crystal & space group & theory & specific heat at constant volume at 298 K [J/g·K] \\
\hline
monoclinic Sb$_2$Se$_3$ (antimony selenide) & C2/m & r2SCAN+rVV10 & 0.252 \\
tetragonal Cs$_2$PdCl$_4$ (cesium tetrachloropalladate(II)) & P4/mmm & r2SCAN+rVV10 & 0.323 \\
trigonal Mg$_5$BaAs$_4$ & P-3m1 & DFT (r2SCAN) & 0.417 \\
KSmP2S6 & P21 & DFT (r2SCAN) & 0.484 \\
triclinic FeC$_6$H$_2$O$_4$N$_2$·2H$_2$O & P-1 & r2SCAN+rVV10 & 0.931 \\
rhombohedral antimony triiodide & R-3 & r2SCAN+rVV10 & 0.196 \\
Na2Ge3P3 & C2/m & DFT (r2SCAN) & 0.508 \\
cubic MnZn$_3$Te$_4$ & P-43m & r2SCAN+rVV10 & 0.252 \\
hexagonal CuKTe & P6$_3$/mmc & r2SCAN+rVV10 & 0.316 \\
tetragonal AlGaMgS$_4$ & I-4 & DFT (r2SCAN) & 0.604 \\
monoclinic InGeF$_7$ & P2$_1$ & DFT (r2SCAN) & 0.567 \\
rhombohedral Ca$_2$NAt & R-3m & DFT (r2SCAN) & 0.301 \\